- Pb3HgS3Te (Pmm2): SevenNet-0 (machine-learned potential) cell volume V 235.3 Å³, number of formula units Z 1
- La4RhIn (C2/c): DFT-PBEsol cell volume V (Z = 4) 697.3 Å³
- Ba2Ca4SeTe5 (C2/m): DFT-r2SCAN cell volume V (Z = 2) 845.6 Å³
- MgCd2ZnO4 (Imma): r2SCAN+rVV10 cell volume V 356.7 Å³, number of formula units Z 4, volume per atom 11.15 Å³
- YLaAl4 (F-43m): DFT-HSE06 cell volume V (24 atoms) 514.8 Å³
- HfTiSi2 (P21/m): DFT-r2SCAN cell volume V 127.2 Å³, number of formula units Z 2
- TiVF6 (R3): r2SCAN+U cell volume V (hexagonal axes) 328.3 Å³, number of formula units Z 3, volume per atom 13.68 Å³
- VRuRhZn (F-43m): DFT-PBEsol cell volume V 208.9 Å³, number of formula units Z 4
- chalcopyrite CdSnP2: HISS cell volume V 400.6 Å³, number of atoms in the cell 16, volume per atom 25.03 Å³
- HfPdNiGa (F-43m): DFT-PBEsol cell volume V (Z = 4) 236.3 Å³
- FeRh4AuGa2 (P4/mmm): DFT-r2SCAN (remark: doubtful: it relaxed to a cell whose proportions differ from the given one's by over 8%) cell volume V 112.9 Å³, number of formula units Z 1
- SnTi2O6 (C2): SevenNet-l3i5+D3(BJ) (machine-learned potential) cell volume V 315.3 Å³, number of atoms in the cell 18
- Li2BaAl2Ge2 (R-3m): DFT-r2SCAN cell volume V (hexagonal axes) 436.6 Å³, number of atoms in the cell 21
- Ga5N2Sb3 (Cm): DFT-r2SCAN cell volume V 411.4 Å³, number of formula units Z 2
- AlBAs2 (P-4m2): PBE+D4 cell volume V 71.72 Å³, number of atoms in the cell 4, volume per atom 17.93 Å³
- Ca2NiCuSn4 (Amm2): DFT-PBEsol cell volume V 366.1 Å³, number of atoms in the cell 16
- AgInSe2 (Fd-3m): DFT-PBEsol cell volume V (Z = 16) 1388 Å³, volume per atom 21.68 Å³
- Li2WO4 (R-3): revPBE cell volume V (hexagonal axes, 126 atoms) 1865 Å³, volume per atom 14.80 Å³
- TiNb4MoSn2 (P-4m2): DFT-r2SCAN cell volume V (Z = 1) 144.7 Å³, volume per atom 18.09 Å³
- Ga2Te3 (Cc): r2SCAN+D4 cell volume V 627.2 Å³, number of atoms in the cell 20, volume per atom 31.36 Å³
- zinc blende MnTe: r2SCAN+rVV10 cell volume V (Z = 4) 246.8 Å³, volume per atom 30.85 Å³
- Mg2Hg2Te3I2 (P-3m1): r2SCAN+rVV10 cell volume V (9 atoms) 295.7 Å³
- rhombohedral WS2: GFN1-xTB (tight binding) cell volume V (hexagonal axes, 9 atoms) 152.5 Å³
- Y2CBr2 (R-3m): r2SCAN+rVV10 cell volume V (hexagonal axes) 354.3 Å³, number of atoms in the cell 15, volume per atom 23.62 Å³